DFT results

Hf3TaCN3 (Pmmm, no. 47)
functional: MS0
volume of the unit cell: 90.98 Å³
number of formula units Z: 1

CoPd3Ni4 (P4/mmm, no. 123)
functional: PBEsol
cell volume (8 atoms): 96.68 Å³
volume per atom: 12.09 Å³

SnWO5 (Amm2, no. 38)
functional: PBEsol
unit cell volume: 195.7 Å³
number of formula units Z: 2

Mn2AlGa5 (C222, no. 21)
functional: SevenNet-0 (machine-learned potential)
volume of the unit cell: 240.4 Å³
number of formula units Z: 2
volume per atom: 15.02 Å³

Mg3SeTe2 (I-4m2, no. 119)
functional: PET-MAD-S 1.6 (machine-learned potential)
volume of the unit cell: 373.4 Å³
number of atoms in the cell: 12
volume per atom: 31.11 Å³

SnAl3 (Cmmm, no. 65)
functional: WC
volume of the unit cell (8 atoms): 155.2 Å³
volume per atom: 19.41 Å³

LiCaZrAu (F-43m, no. 216)
functional: SCAN+rVV10
cell volume V: 333.1 Å³
number of atoms in the cell: 16

K3GaP2 (C2/c)
functional: r2SCAN
cell volume (Z = 4): 882.6 Å³
volume per atom: 36.78 Å³

Ba4Lu2ScHO7I2 (I4mm, no. 107)
functional: r2SCAN
unit-cell volume (34 atoms): 693.9 Å³
volume per atom: 20.41 Å³

CrPAs (C2/m)
functional: PBEsol
unit cell volume (12 atoms): 160.6 Å³

Ge2H6O2S (Cmcm, no. 63)
functional: rVV10
remark: doubtful: two programs disagree under rVV10
cell volume V: 601.0 Å³
number of atoms in the cell: 44

MgScPd6 (P4/mmm)
functional: PBEsol
conventional cell volume (Z = 1): 120.9 Å³

PbGe3Te12 (I4/mmm, no. 139)
functional: SG4
cell volume (32 atoms): 933.3 Å³
volume per atom: 29.16 Å³

Sc2BiAlO6 (R3, no. 146)
functional: WC
volume of the unit cell (hexagonal axes, 30 atoms): 357.5 Å³
volume per atom: 11.92 Å³

AlB2-type tantalum diboride (P6/mmm, no. 191)
functional: HSEsol
conventional cell volume (3 atoms): 26.82 Å³
volume per atom: 8.940 Å³

YRu4As12 (Im-3, no. 204)
functional: PBEsol
unit cell volume: 609.7 Å³
number of formula units Z: 2
volume per atom: 17.93 Å³

KMnTeO6 (P312, no. 149)
functional: r2SCAN
cell volume (Z = 1): 132.9 Å³

Si2Se (Cmcm, no. 63)
functional: r2SCAN+D4
unit cell volume (Z = 4): 274.8 Å³

MnFe3Rh4O12 (P-6m2)
functional: r2SCAN+U
cell volume: 214.8 Å³
number of atoms in the cell: 20
volume per atom: 10.74 Å³

post-perovskite CaPtO3
functional: PBE0
unit cell volume: 226.8 Å³
number of atoms in the cell: 20
volume per atom: 11.34 Å³

ordered Ge0.375Si0.625 (R3m, no. 160)
functional: Tersoff (force field)
unit cell volume (hexagonal axes, 24 atoms): 502.9 Å³

AlGaTe2 (Cm, no. 8)
functional: HSE06+D3
volume of the conventional unit cell: 748.9 Å³
number of formula units Z: 6
volume per atom: 31.21 Å³

K3AuTe (Pnma, no. 62)
functional: r2SCAN
unit cell volume (Z = 4): 784.0 Å³

Zr2VC (P6_3/mmc, no. 194)
functional: PBEsol
volume of the conventional unit cell: 127.5 Å³
number of formula units Z: 2

Ca3MgPAsI2 (Pm, no. 6)
functional: PET-MAD-S 1.6+D3(BJ) (machine-learned potential)
unit-cell volume (8 atoms): 229.5 Å³
volume per atom: 28.69 Å³

wurtzite magnesium oxide (P6_3mc, no. 186)
functional: MACE-MPA-0 (machine-learned potential)
volume of the unit cell: 48.44 Å³
number of formula units Z: 2
volume per atom: 12.11 Å³

CaSrZrSnO6 (F-43m)
functional: rigid-ion Morse (force field)
volume of the unit cell: 548.1 Å³
number of atoms in the cell: 40

Li3Y2TiS6 (C2/m, no. 12)
functional: r2SCAN
unit-cell volume: 460.3 Å³
number of atoms in the cell: 24

YB (P2_1/m, no. 11)
functional: PET-OMAD-S (machine-learned potential)
unit cell volume (4 atoms): 70.66 Å³

LiLaCdAs2 (Pmmm, no. 47)
functional: PBEsol
cell volume (5 atoms): 105.7 Å³

Sc2FeAl4Ge2 (I4/mmm)
functional: PBEsol
conventional cell volume: 300.5 Å³
number of formula units Z: 2

Ge3Si (P3m1, no. 156)
functional: SCAN
unit cell volume: 87.92 Å³
number of formula units Z: 1